{"formula": "beryllium dihydride (BeH2)", "sg": "#136", "case": "temperature: 300, bands: hse06, carriers: electrons, doping: 19", "xc": "AMSET (r2SCAN's bands fitted to HSE06's, with spin-orbit coupling)", "μe (AMSET, 300 K) [cm² V⁻¹ s⁻¹]": 193, "AMSET electron mobility along the second-best axis at room temperature [cm² V⁻¹ s⁻¹]": 244, "ratio of POP to total scattering rate for electrons in the pristine crystal at room temperature [%]": 36, "electron POP scattering rate at room temperature (undoped crystal) [per ps]": 5.7, "AMSET carrier mobility at an n-type doping level of 10¹⁹ cm⁻³ and T = 300 K [cm² V⁻¹ s⁻¹]": 148, "AMSET n-type conductivity at room temperature for n = 10¹⁹ cm⁻³ [S/cm]": 237}
{"formula": "Co3RhSn3Ge3Te6", "sg": "#148", "xc": "AMSET without the carriers' screening of phonons (r2SCAN's bands fitted to HSE06's, with spin-orbit coupling)", "μe (AMSET, 300 K) [cm² V⁻¹ s⁻¹]": 39, "maximum n-type power factor at room temperature (AMSET) [μW/(cm K²)]": 29.8, "n-type Seebeck coefficient S (10¹⁹ cm⁻³, 300 K, AMSET) [uV/K]": -438, "maximum figure of merit zT under electron doping at room temperature using an assumed lattice thermal conductivity": 0.60, "AMSET electron mobility along the second-best axis at room temperature [cm² V⁻¹ s⁻¹]": 39, "electron POP scattering rate at room temperature (undoped crystal) [per ps]": 29.8}